Computed values

CoV [P2/m] by r2SCAN meta-GGA => theoretical E_gap 0.00 eV
PtCoTi2Si2 [R3m], fixed Ti2CoNiSi2 cell by HISS => theoretical E_gap 0.00 eV
ThLaRb2S4 [P2/m] by r2SCAN+rVV10 => theoretical E_gap 0.00 eV
orthorhombic neodymium gallium oxide by r2SCAN meta-GGA (remark: 4f levels left out) => theoretical E_gap 4.57 eV; vs lab value: band gap = 3.8 eV (single crystal)